Simulation summary

At the HSE06 level, Rb4IBr3 (I4/mmm) shows a computed VBM–CBM gap of 5.21 eV.

According to HSE06, Sr2CuO2F2 (I4/mmm, No. 139) has a computed VBM–CBM gap of 2.92 eV.